Calculated properties

anisotropic Eliashberg theory in PBEsol gives Sc2TaMoC4 (P6_3/mmc) a superconducting temperature by anisotropic Eliashberg theory of 14.0 K.